Calculated properties

At the hybrid DFT (HSE06) level, TiHf<sub>3</sub>N<sub>4</sub> [P4/mmm] shows a unit-cell volume of 88.84 Å³ and a number of formula units Z of 1. At the DFT (r2SCAN) level, Al<sub>2</sub>Cu<sub>4</sub>AgNi [R3m] shows a cell volume V (hexagonal axes) of 303.2 Å³ and a number of atoms in the cell of 24.